DFT results

Formula & Symmetry & Method & Result \\
\hline
CaMg2Bi2 & P-3m1, trigonal & PBEsol & unit-cell volume 147.4 Å³; number of atoms in the cell 5; volume per atom 29.48 Å³ \\
RhTe2S6 & C2/m, monoclinic & r²SCAN+rVV10 & volume of the conventional unit cell (Z = 2) 407.5 Å³ \\
Pb2Th5O12 & C2/m & r²SCAN & unit cell volume 1243 Å³; number of formula units Z 4 \\
Pt3Cu5 & Cmmm, orthorhombic & PBEsol & conventional cell volume (16 atoms) 205.6 Å³ \\
SrZr4(AsO4)6 & R-3 & r²SCAN & volume of the conventional unit cell (hexagonal axes, Z = 3) 1684 Å³; volume per atom 16.04 Å³ \\
PbAl2C2 & P-3m1 & SevenNet-l3i5 (machine-learned potential) & cell volume V (Z = 1) 73.94 Å³ \\
rhombohedral TiF3 & - & PBE0 & unit cell volume (hexagonal axes) 366.7 Å³; number of atoms in the cell 24 \\
MgTi3O6 & R-3, rhombohedral & r²SCAN & cell volume V (hexagonal axes, Z = 6) 622.2 Å³ \\
HfPSe & Pnma & r²SCAN & unit cell volume 302.0 Å³; number of formula units Z 4 \\
Mg2ZrTiNi4Bi4 & I-4 & PBEsol & unit cell volume 461.0 Å³; number of atoms in the cell 24 \\
CaNb2O6 & C2/m & HSE06 & unit cell volume 247.9 Å³; number of atoms in the cell 18 \\
Na2TiSe2S & C2/c & r²SCAN+rVV10 & volume of the unit cell (Z = 4) 570.2 Å³ \\
Sr2ScNbO6 & P4/mmm, tetragonal & r²SCAN & unit cell volume (Z = 1) 133.7 Å³ \\
W2BeB2 & Immm, orthorhombic & r²SCAN & cell volume V (Z = 2) 98.20 Å³ \\
TiTa2Nb3N6 & P3m1, trigonal & PBEsol & unit cell volume (Z = 1) 125.6 Å³ \\
Sc6RuTeSe & P-6, hexagonal & PBEsol & conventional cell volume 183.1 Å³; number of atoms in the cell 9 \\
LiNaTa2O6 & R3 & PBEsol & volume of the conventional unit cell (hexagonal axes) 339.6 Å³; number of formula units Z 3; volume per atom 11.32 Å³ \\
Mo3W3Si2 & R32, rhombohedral & r²SCAN-L & unit-cell volume (hexagonal axes, 24 atoms) 356.6 Å³; volume per atom 14.86 Å³ \\
Tl2BiInS4 & C2/m, monoclinic & r²SCAN & unit cell volume (Z = 2) 413.6 Å³ \\
SrRu2Si2 & Fddd, orthorhombic & r²SCAN & unit-cell volume 772.8 Å³; number of atoms in the cell 40 \\
LaYAl2O6 & R32, rhombohedral & LDA & volume of the unit cell (hexagonal axes) 306.8 Å³; number of formula units Z 3 \\
Ca3YPu2N6 & C2/m, monoclinic & r²SCAN & cell volume 356.4 Å³; number of formula units Z 2; volume per atom 14.85 Å³ \\
ScGe & Cmcm, orthorhombic & r²SCAN & cell volume (8 atoms) 152.4 Å³ \\
RhCo4 & I4/mmm, tetragonal & PBEsol & unit-cell volume 111.7 Å³; number of formula units Z 2; volume per atom 11.17 Å³ \\